Calculated properties

According to DFT-LDA, Sb2SSeTe (space group R3m) (under biaxial strain of +1.5% in the (0001) plane, other dimensions fixed) has a harmonic mean of the directional hole effective masses of 0.219 mₑ.